Calculated properties

When TaWSi [Pnma] is calculated with DFT (r2SCAN), the heat of formation is -0.39 eV/atom.
We ran r2SCAN+U on Na2MnGeCl6 [R3] and found that its effective mass of electrons in the (001) plane is 2.3 m0 and its m_e* along c is 1.6 m0.
When tetragonal TaNbMo3 [I4mm, No. 107] is calculated with SevenNet-0 (machine-learned potential), the incompressibility is 230 GPa.
We ran hybrid DFT (HSE06) on trigonal Bi2Sn2Te5 [P-3m1, No. 164] and found that its calculated min. direct gap is 0.81 eV and its calculated band gap with SOC is 0.08 eV.
We ran DFT (r2SCAN) on orthorhombic BaY4S6 [Cmcm, No. 63] and found that its N(E_F) is 0.31 per eV per atom.
When B1 CaS is calculated with QSGW with the vertex, the quasiparticle band gap from QSGW including vertex corrections is 4.50 eV and the minimum vertical gap E_g,dir at the vertex-corrected QSGW level is 5.45 eV. When it is measured, the band gap is 4.4 eV and the smallest direct gap is 5.34 eV (NaCl type, single crystal, 2 K, direct gap at X point).
When trigonal SrGeIrO6 [P-31c, No. 163] (temperature: 300 K) is calculated with DFT (r2SCAN), the κ_ph is 6.9 W/(m·K), the k_L (no isotope scattering) is 6.9 W/(m·K), the lattice contribution to the thermal conductivity with 100 nm grains is 4.6 W/(m·K), the lattice thermal diffusivity (D_lat) is 3.0 mm²/s, the ρc_v is 2.30 MJ/(m³ K) and the heat-capacity-weighted anharmonic linewidth (% of frequency) is 1.3.
When S_Se in orthorhombic Ag3NbSe2S2 [Cmm2, No. 35] (under the most favorable growth conditions for the defect) is calculated with r2SCAN+rVV10 with HSE06 band edges, the E_form (E_F at midgap) is 0.04 eV.
We ran hybrid DFT (HSE06) on orthorhombic Sr2MgAsP [Cmc21, No. 36] and found that its calculated bandgap is 1.81 eV.
We ran DFT (r2SCAN) on CoPt3Cu4 [C2/m] and found that its average DOS within approximately ±0.2 eV of the Fermi level is 0.460 states/eV per atom, its spin polarization ratio near the Fermi energy is -26.37 % and its largest local spin magnetic moment μ_spin is 2.075 Bohr magnetons.
When a small electron polaron in monoclinic K4Na2Si6O15 [C2/c, No. 15] is calculated with DFT (r2SCAN) (remark: no self-trapped carrier was found), the energy gain of the trapped state over the delocalized state is 0.00 eV.
We ran hybrid DFT (HSE06) on rhombohedral RbNa2P [R3m, No. 160] (in the CsNa2P lattice) and found that its calculated bandgap is 0.34 eV.
We ran DFT (PBEsol) on Rb2BiIO6 [Fm-3m] (remark: doubtful: two programs disagree under PBEsol) and found that its harmonic mean of the directional hole effective masses is 1.185 m0.
When tetragonal RuO2(101) on top of InSe(0001) [P63/mmc] is calculated with r2SCAN+rVV10 with HSE06 band edges (remark: this method failed a lab check: a barrier's change between two metals on one substrate), the n-type Schottky barrier is 0.286 eV and the p-type Schottky barrier is 0.835 eV.
When monoclinic Cu2CdSnSeS3 [Cm, No. 8] is calculated with DFT (r2SCAN), the mean phonon frequency is 172 cm⁻¹, the Debye temperature from the mean lattice vibrational frequency is 330 K, the largest phonon band gap is 34 cm⁻¹, the ZPVE is 32.0 meV per atom and the c_v at 298 K is 0.348 J g⁻¹ K⁻¹.
We ran hybrid DFT (HSE06) on trigonal CuAl5 [P-3m1, No. 164] and found that its average DOS within approximately ±0.2 eV of the Fermi level is 0.345 states/eV per atom.
We ran DFT (r2SCAN) on orthorhombic Mg2Fe2O5 [Cmcm, No. 63] and found that its magnetization M is 0.00 μ_B/atom.
When a vacancy of Ca next to interstitial H in CaF2 [Fm-3m] is calculated with PBE0 (remark: v_Ca–H_i(-3) may not be converged), the (-/3-) transition level above the valence band is 7.90 eV.
We ran DFT (r2SCAN) on monoclinic Sc6PSe3S2 [C2/m, No. 12] and found that its volume-normalised absorption cross-section of a small spherical particle in water over 400–700 nm is 27 μm²/μm³ and its volume-normalised absorption cross-section of a small spherical particle in water over 700–1350 nm is 11 μm²/μm³.
When monoclinic La(OH)2I [P21/m, No. 11] is calculated with DFT (r2SCAN), the size of the I NMR quadrupolar coupling C_Q is 223 MHz and the max. NQR freq. (I) is 66.2 MHz.
When Ta2AlC MAX phase [P63/mmc, No. 194] is calculated with DFT (r2SCAN), the Ta 5d partial density of states at the Fermi level per eV per Ta atom is 0.53, the Al 3p partial density of states at the Fermi level per eV per Al atom is 0.080 and the C 2p partial density of states at the Fermi level per eV per C atom is 0.066.
We ran DFT (r2SCAN) on monoclinic Hf2Zr2C3 [C2/m, No. 12] and found that its plasma frequency is 3.66 eV, its r.m.s. Fermi speed is 4.80 ×10⁵ m/s, its ρ_0 × λ is 18.6 ×10⁻¹⁶ Ω m², its minimum plasma frequency is 2.60 eV, its ħω_p (max) is 4.60 eV and its electrical resistivity times electron mean free path (ρ·λ) for transport along the best axis is 12.9 ×10⁻¹⁶ Ω m².
When orthorhombic Hf2V2CN3 [Cmmm, No. 65] is calculated with PET-OMat-S (machine-learned potential), the incompressibility is 242 GPa.
We ran r2SCAN+U on monoclinic K7Ba5Cu7O12 [C2/m, No. 12] and found that its density is 4.34 g cm⁻³ and its energy above the convex hull of competing phases is 0 meV per atom.
When hexagonal ZrMn6Ge5Sb [P-6m2, No. 187] is calculated with DFT (r2SCAN), the plasma frequency is 1.36 eV, the r.m.s. Fermi speed is 1.80 ×10⁵ m/s, the ρ_0 × λ is 55.1 ×10⁻¹⁶ Ω m², the minimum plasma frequency is 1.31 eV, the ħω_p (max) is 1.47 eV and the electrical resistivity times electron mean free path (ρ·λ) for transport along the best axis is 52.1 ×10⁻¹⁶ Ω m².
When tetragonal Pd8In2Se [P4/mmm, No. 123] is calculated with DFT (r2SCAN), the plasma frequency is 2.96 eV, the r.m.s. Fermi speed is 4.36 ×10⁵ m/s, the ρ_0 × λ is 28.2 ×10⁻¹⁶ Ω m², the minimum plasma frequency is 2.86 eV, the ħω_p (max) is 3.01 eV and the electrical resistivity times electron mean free path (ρ·λ) for transport along the best axis is 24.7 ×10⁻¹⁶ Ω m².
We ran r2SCAN shifted to the HSE06 gap on Ca2H3I [P-3m1] and found that its refractive index in the long-wavelength limit is 2.13, its ε_∞ is 4.53, its refractive index n (λ = 589 nm) is 2.23, its long-wavelength Δn is 0.047, its Δn at 589 nm is 0.089 and its photon energy hν at the 1 per micron onset of direct absorption is 3.17 eV.
When H_i in orthorhombic ordered Mg0.5Cd0.5Te [Pmn21, No. 31] (under the most favorable growth conditions for the defect) is calculated with r2SCAN+rVV10 with HSE06 band edges, the defect formation energy ΔH_D,q (q = +1, E_F = E_V) is 0.90 eV and the defect formation energy ΔH_D,q (q = -1, E_F = E_V) is 3.23 eV.
When hexagonal BaZn(BO3)F [P-6, No. 174] is calculated with evGW0 from r2SCAN, the evGW0 direct band gap is 7.59 eV.
We ran DFT (r2SCAN) on triclinic BaCuO2(O2) [P-1, No. 2] and found that its rate of change of the band gap with pressure is -27.5 meV/GPa, its calculated dE_g/d ln V is 1.23 eV, its calculated a_V (lowest direct gap) is 1.15 eV, its d ln μ/d ln V of the magnetic moment μ is 0.99 and its K is 44.8 GPa.
When monoclinic CuSnTe2 [P2/m, No. 10] is calculated with r2SCAN+rVV10, the N(E_F) is 0.27 per eV per atom.
We ran DFT (r2SCAN) on orthorhombic HfZrRh [Cmcm, No. 63] and found that its number of interstitial electrons per formula unit is 0.19.